Computed values

PBEsol+DMFT run on divanadium trisulfide (V2S3) (R-3c), 4 GPa finished: electronic heat capacity coefficient γ = 5.370 mJ/(mol K²)
PBEsol+DMFT run on TaNbSn2S4Se4 (P-1) finished: electronic heat capacity coefficient γ = 13.72 mJ/(mol K²)
DFT-r2SCAN run on Rh3MgB (Amm2) finished: energy above hull = 61 meV/atom, cohesive energy = 5.25 eV/atom, states at Fermi level = 0.70 per eV per atom, unenhanced Sommerfeld coefficient = 8.20 mJ/(mol K²), density = 8.64 g/cm³
PBEsol+DMFT run on TaCoGe (P63mc) finished: electronic heat capacity coefficient γ = 2.505 mJ/(mol K²)
DFT-r2SCAN run on Ca5Mg4In (P4/mmm) finished: energy above hull = 47 meV/atom, cohesive energy = 2.15 eV/atom, states at Fermi level = 0.72 per eV per atom, unenhanced Sommerfeld coefficient = 16.9 mJ/(mol K²), density = 2.24 g/cm³
r²SCAN+rVV10 run on VNi2TeSe2 (P2_1/m) finished: energy above hull = 64 meV/atom, cohesive energy = 4.27 eV/atom, states at Fermi level = 0.47 per eV per atom, unenhanced Sommerfeld coefficient = 6.66 mJ/(mol K²), density = 6.23 g/cm³, formation energy with spin-orbit coupling = -0.495 eV/atom
DFT-r2SCAN run on Ni2PdPtSn2 (P4mm) finished: energy above hull = 106 meV/atom, cohesive energy = 4.54 eV/atom, states at Fermi level = 0.32 per eV per atom, unenhanced Sommerfeld coefficient = 4.50 mJ/(mol K²), density = 11.37 g/cm³, formation energy with spin-orbit coupling = -0.259 eV/atom
r²SCAN+rVV10 run on amorphous C52H48 (density 1.693 g/cm³) (remark: a learned potential made the glass) finished: vibrational entropy at 300 K = 0.649 k_B per atom, zero-point energy = 236 meV/atom
DFT-r2SCAN run on NiHf2GeSi (C2/m) finished: energy above hull = 0.0 meV/atom, cohesive energy = 6.01 eV/atom, states at Fermi level = 0.55 per eV per atom, unenhanced Sommerfeld coefficient = 6.45 mJ/(mol K²), density = 10.81 g/cm³, formation energy with spin-orbit coupling = -0.828 eV/atom
DFT-r2SCAN run on Mg2CaP2 (P-3m1) finished: entropy at 298.15 K = 123.50 J/(mol K)
DFT-r2SCAN run on Ni3Sc (Pm-3m) finished: energy above hull = 38 meV/atom, cohesive energy = 4.86 eV/atom, states at Fermi level = 0.72 per eV per atom, unenhanced Sommerfeld coefficient = 6.80 mJ/(mol K²), density = 7.41 g/cm³
DFT-r2SCAN run on Ni12GaGe3 (P4/mmm) finished: energy above hull = 0.0 meV/atom, cohesive energy = 4.65 eV/atom, states at Fermi level = 0.55 per eV per atom, unenhanced Sommerfeld coefficient = 20.6 mJ/(mol K²), density = 9.33 g/cm³